DFT results

VMo<sub>2</sub>Mn<sub>3</sub> (P4/mmm, #123) by PBEsol (remark: another spin order may be lower) => total magnetic moment per formula unit 0.64 μB
Mg<sub>2</sub>(OH)<sub>3</sub>Cl (Pmn2<sub>1</sub>, #31) by r²SCAN+rVV10 => total magnetic moment 0.00 μB/formula unit
GaV<sub>4</sub>N<sub>3</sub> (P-6m2, #187) by LDA => magnetic moment 0.00 μB per formula unit
Ti<sub>2</sub>Mo<sub>3</sub>Si<sub>3</sub> (Fmm2, #42) by r²SCAN+rVV10 => net magnetic moment 0.00 μB per formula unit
KBS<sub>2</sub> (C2/c, #15) by r²SCAN => net moment per formula unit 0.00 μB
MgGa<sub>2</sub>SnAs<sub>4</sub> (I-42m, #121) by r²SCAN => total spin moment per formula unit 0.00 μB
FeMnPtAu<sub>5</sub> (Pmm2, #25) by rev-vdW-DF2 (remark: another spin order may be lower) => net moment per formula unit 7.23 μB
CoAg (P-6m2, #187) by PBEsol (remark: another spin order may be lower) => net magnetisation 1.69 μB per formula unit
Y<sub>2</sub>Ti<sub>2</sub>O<sub>5</sub>S<sub>2</sub> (I4/mmm, #139) by PBE => net magnetic moment 0.00 μB per formula unit
VPb<sub>2</sub>Cl<sub>6</sub> (C2/m, #12) by r²SCAN+rVV10 (remark: another spin order may be lower) => net magnetic moment 3.00 μB/formula unit
KAuGa (Pnma) by r²SCAN => net moment 0.00 μB/formula unit
Y<sub>2</sub>Se<sub>3</sub> (R-3c, #167) by r²SCAN+rVV10 => magnetic moment 0.00 μB per formula unit
Ta<sub>2</sub>Ni<sub>7</sub>Se (P4/nmm, #129) by r²SCAN+rVV10 => magnetic moment 0.00 μB per formula unit
ScSiO2N (P63cm) by r²SCAN => net magnetisation 0.00 μB per formula unit
Sc3Se4 (R-3m) by r²SCAN => total magnetic moment 0.00 μB per formula unit
Fe<sub>2</sub>Be<sub>17</sub> (R-3m, #166) by r²SCAN => net moment per formula unit 0.00 μB
Cu3MgSi4O12 (P21) by r²SCAN+U (remark: the magnetic order is undecided) => magnetic moment per formula unit 0.00 μB
ZnCrF<sub>6</sub> (R-3, #148) by r²SCAN+U => total magnetic moment 2.0 μB per formula unit
Sr<sub>3</sub>Ni<sub>2</sub>Ga<sub>3</sub> (Cmcm, #63) by r²SCAN => total magnetic moment 0.00 μB/formula unit
Sr<sub>2</sub>TiMnO<sub>6</sub> (P4/mmm, #123) by LAK (remark: not the ground state) => magnetic moment 3.02 μB/formula unit
TlBaIO<sub>6</sub> (P312, #149) by HSE06 => total magnetic moment 0.00 μB per formula unit
Cs<sub>2</sub>Cd<sub>3</sub>Te<sub>4</sub> (Ibam, #72) by r²SCAN => total magnetic moment 0.00 μB/formula unit
LiSrCuCl<sub>6</sub> (P312, #149) by r²SCAN+D4 (remark: another spin order may be lower) => magnetic moment per formula unit 2.00 μB
Li6U2ZrN6 (P-31m) by r²SCAN => total magnetic moment 0.00 μB/formula unit